Computed values

Sc2Hf3NbN6 (C2/m) by r²SCAN => permittivity at 633 nm (ε1) -14, permittivity at 633 nm (ε2) 6.2
LaCuGa2 (Cmcm) by r²SCAN => permittivity at 633 nm (ε1) 0.41, permittivity at 633 nm (ε2) 29
Y8BTe4S3 (R-3m, #166) by r²SCAN+rVV10 => permittivity at 633 nm (ε1) 1.1, permittivity at 633 nm (ε2) 9.6
praseodymium chromium germanide (PrCrGe3) (P63/mmc, #194) by r²SCAN => permittivity at 633 nm (ε1) 12, permittivity at 633 nm (ε2) 27
Ca4GaSn intermetallic (C2/c, #15) by r²SCAN => permittivity at 633 nm (ε1) 0.47, permittivity at 633 nm (ε2) 15
Rh2AuZn3 intermetallic (Cmmm, #65) by r²SCAN => permittivity at 633 nm (ε1) -2.3, permittivity at 633 nm (ε2) 20
MgAg2Au9 intermetallic (P4/mmm, #123) by r²SCAN => permittivity at 633 nm (ε1) -14, permittivity at 633 nm (ε2) 3.3
Hf2RhIr intermetallic (Pmmn, #59) by r²SCAN => permittivity at 633 nm (ε1) -1.8, permittivity at 633 nm (ε2) 15
SrCa2Sn9 intermetallic (P4/mmm, #123) by r²SCAN => permittivity at 633 nm (ε1) -32, permittivity at 633 nm (ε2) 20
lanthanum yttrium selenide (LaY2Se4) (Cmcm, #63) by r²SCAN+rVV10 => permittivity at 633 nm (ε1) 4.4, permittivity at 633 nm (ε2) 1.3
calcium magnesium silicide (Ca2MgSi2) (P4/mbm, #127) by r²SCAN => permittivity at 633 nm (ε1) 3.3, permittivity at 633 nm (ε2) 8.7
La6NiIr2Pt intermetallic (R3, #146) by r²SCAN => permittivity at 633 nm (ε1) 1.1, permittivity at 633 nm (ε2) 14